| formula | symmetry | case | theory | lowest zone-center optical phonon frequency (negative if imaginary) [cm⁻¹] |
|---|---|---|---|---|
| Ba<sub>2</sub>HfZrO<sub>6</sub> | Fm-3m | -3% biaxial strain in the (001) plane, other dimensions held | MACE-MPA-0+D3(BJ) (machine-learned potential) | -108.9 |